| Formula | Symmetry | Case | Functional | Remark | Result |
|---|---|---|---|---|---|
| stannite Cu2HgGeS4 | I-42m | Sb on Ge's site, in the growth that favours it most | r2SCAN with HSE06 band edges | - | formation energy with Fermi level at valence band top (charge +1) 0.48 eV |
| Ni2FeV3(PO4)6 | P1 | - | r2SCAN+U | - | electrons per atom (filled shells, Ni 3d) 8.2; band centre from the valence band top (filled shells, Ni 3d) -4.52 eV; electrons per atom (filled shells, Fe 3d) 5.6; band centre from the valence band top (filled shells, Fe 3d) -7.21 eV; electrons per atom (filled shells, V 3d) 3.0; band centre from the valence band top (filled shells, V 3d) -3.85 eV |
| Sc2Rh4ZnIn | R-3m, No. 166 | - | r²SCAN | - | elastic constant (C11) 269 GPa; elastic constant (C12) 119 GPa; elastic constant (C13) 112 GPa; elastic constant (C33) 274 GPa; elastic constant (C44) 67.8 GPa; elastic constant (C14) -9.2 GPa |
| Ba3Hf2O7 | I4/mmm | O vacancy, site 2b at 0 0 0.5 | HSE | further charges may be stable | transition level above valence band (+2/+1) 3.33 eV; transition level below conduction band (+2/+1) 1.86 eV; transition level above valence band (+1/0) 4.32 eV; transition level below conduction band (+1/0) 0.86 eV |
| Ta6FeC3S6 | C2/m | - | PBEsol+DMFT | - | calculated band gap 0.00 eV |
| Pd3AuSb8 | R-3, No. 148 | - | r²SCAN | - | volume 23.6 Å³/atom |
| MnPt6Ga | P4/mmm, No. 123 | - | r²SCAN | - | unscreened plasma energy of free electrons 5.41 eV; least unscreened plasma energy over polarisations 5.35 eV; lowest plasmon 21.96 eV; sunlight absorbed by an opaque piece 37 %; daylight through a 10 nm film 17 %; width of hyperbolic range 0.00 eV |
| P4S6 | P2_1/m, No. 11 | - | r2SCAN+rVV10 | - | bulk over shear modulus 1.71; longitudinal sound speed 3.14 km/s; transverse sound speed 1.80 km/s; mean sound speed 2.00 km/s; Debye temperature 208 K; minimum lattice thermal conductivity 0.46 W/(m K) |
| Sc5W2C7 | Cmmm, No. 65 | - | r²SCAN | - | states at the Fermi level per eV per atom of its element (Sc 3d) 0.25; states at the Fermi level per eV per atom of its element (W 5d) 0.41; states at the Fermi level per eV per atom of its element (C 2p) 0.070 |
| β-Al0.25Ga1.75O3/β-Al1.25Ga0.75O3 on β-Al0.25Ga1.75O3(010) | - | - | a dielectric-dependent hybrid with spin–orbit coupling | this method failed a lab check: barrier for holes | hole barrier from the first layer into the second 0.103 eV |
| InSe3 | P1, No. 1 | - | r2SCAN+rVV10 | - | elastic constant (C44) 6.5 GPa; elastic constant (C55) 5.1 GPa; elastic constant (C66) 4.7 GPa; elastic constant (C14) 2.2 GPa; elastic constant (C15) -0.3 GPa; elastic constant (C16) 1.6 GPa |
| Sr2CuAsO | P21/m | - | AM05 | doubtful: it includes the strain energy of another functional's geometry | formation energy -1.42 eV/atom |